Crystal & Symmetry & Functional & Remark & Result \\
\hline
orthorhombic molybdenum phosphide (MoP$_2$) & Cmc2$_1$, no. 36 & GGA-PBEsol & - & unit cell volume 172.8 Å³; number of atoms in the cell 12 \\
KCoAu3C6N6 & P312 & r²SCAN & doubtful: the run may have ended in a false, metastable or unconverged electronic or spin state & unit cell volume 300.8 Å³; number of atoms in the cell 17 \\
tetragonal Sc-Ru-Ni compound Sc$_2$RuNi & P4/mmm, no. 123 & GGA-PBEsol & - & unit cell volume (4 atoms) 62.25 Å³; volume per atom 15.56 Å³ \\
pre-perovskite PbTiO$_3$ & I4/m, no. 87 & HSE & - & unit cell volume 591.6 Å³; number of formula units Z 8 \\